First-principles data

According to r2SCAN+rVV10, HgS5Sn2 (No. 11) has a unit-cell volume of 363.2 Å³ and a number of formula units Z of 2.
According to r2SCAN, Ca2Pd2Cu (Immm) has a conventional cell volume (Z = 2) of 205.3 Å³.
According to r2SCAN, CuMgNaS2 (No. 13) has a conventional cell volume of 211.9 Å³ and a number of formula units Z of 2.
At the r2SCAN level, Rb2Tl3NpO6 (C2/m) shows a cell volume (Z = 2) of 493.4 Å³.